Simulation summary

triclinic C12H12Cl4N2O2Pu in P-1 by r2SCAN+rVV10 -> absolute value of the spin moment μ_S at the Pu site (SOC included) 1.47 μ_B, net spin moment with SOC 1.85 μB per formula unit
cubic PaPt5 in F-43m by r²SCAN -> density of states at the Fermi energy 0.38 per eV per atom
monoclinic C6H16Cl2GeP2 in C2/c by r2SCAN+rVV10 -> effective hole mass parallel to b 4.1 m_0, hole effective mass at 8° from the a* axis 6.5 m_0, effective mass of holes at 8° to the c-axis 20 m_0
La3Co4Sn13 in Pm-3n by r²SCAN -> bulk elastic modulus 85 GPa
RbH2ICl8 in P-1 by r2SCAN+rVV10 shifted to the HSE06 gap -> static refractive index n(0) 2.01, ε_inf 4.05, refractive index at 589 nm 2.18, Δn(λ → ∞) 0.053, birefringence Δn at 589 nm 0.061, constringence 6.9
trigonal Mg3Cd3S2Se4 in P3m1, neutral Cd antisite on the Mg site (next to 3 S and 1 Se), 36-atom cell, chemical potentials of the pure elements by HSE -> formation enthalpy 1.43 eV
GaNbO4 in P2/c, (010) surface, 5.6 Å film by EV93 (remark: doubtful: the cells may differ in a second way, such as a distortion that only some of them made, so their differences needn't come from the stated change) -> calculated minimum direct energy gap 3.869 eV
orthorhombic WIrRh2 in Cmcm by PET-OMat-S (machine-learned potential) -> mean atomic volume 14.4 Å^3/atom
monoclinic C15H16O4 in P21 by r2SCAN+rVV10 -> energy spacing of the two uppermost valence bands 0.00 eV
rhombohedral Cu3ZnF7 in R3m by r²SCAN (remark: has imaginary modes; without LO-TO splitting) -> highest phonon wavenumber at q = 0 (without LO–TO splitting) 571 cm⁻¹
orthorhombic Na2LiVO4 in Pmn21 by r²SCAN -> number of 3d electrons per vanadium atom in filled states 3.0, normalized first moment of the occupied V 3d projected density of states about the VBM -2.60 eV, number of 2p electrons per oxygen atom in filled states 5.0, normalized first moment of the occupied O 2p projected density of states about the VBM -1.48 eV
tetragonal Sc2ZnAl in P4/mmm, (110)-plane biaxial strain: +3% by SG4 -> mean atomic volume 19.4 Å^3/atom
cubic Mn2Al3 in P4132 by r²SCAN -> phonon free energy at 50 K 44 meV/atom, phonon free energy at 100 K 42 meV/atom, phonon free energy at 200 K 31 meV/atom, phonon free energy at 298 K 10 meV/atom, phonon free energy at 600 K -95 meV/atom, phonon free energy at 1000 K -292 meV/atom
Te2SeO7 in Pmn21, holes by r2SCAN+SOC -> thermopower S with 1e+18 carriers/cm³ at 900 K 707 μV/K, thermopower S with 1e+19 carriers/cm³ at 900 K 509 μV/K, thermopower S with 1e+20 carriers/cm³ at 900 K 312 μV/K, thermopower S with 1e+21 carriers/cm³ at 900 K 123 μV/K
Co3Pd in I4/mmm, (100) surface, 3.6 Å film by r2SCAN+rVV10 -> DOS near E_F (about ±0.2 eV) 0.770 states/eV per atom, spin polarisation of the electronic states near the Fermi level -63.05 %, largest on-site spin moment 2.120 μ_B
monoclinic AgMg5S6 in C2/m by r²SCAN -> CIELAB lightness L* 40, color coordinate a* 6, CIE 1976 b* coordinate -3, CIE 1976 a,b chroma 6